Computed values

Formula  Symmetry  Functional  Remark  Result  measured
Br4NaY  P2/m, No. 10  r2SCAN+rVV10 shifted to the HSE06 gap  -  refractive index in the long-wavelength limit 1.81; electronic dielectric constant 3.29; n(589 nm) 1.85; optical birefringence (λ → ∞) 0.059; Δn at 589 nm 0.067; Vd 29  -
NiPS3  C2/m, No. 12  rev-vdW-DF2  doubtful  effective mass of electrons 1.23 m0  -
LiSr3RuO6  R-3c  DFT-HSE06  -  computed band gap 2.93 eV  -
SrZn(SeO3)2  P21/c  DFT-r2SCAN  -  energy above the ground-state hull 0.0 meV per atom; atomization energy per atom 4.17 eV/atom; density 4.30 g/cm³  SrZn(SeO3)2 (phase not stated): density 4.35 g/cm³ (monoclinic, calculated from X-ray cell)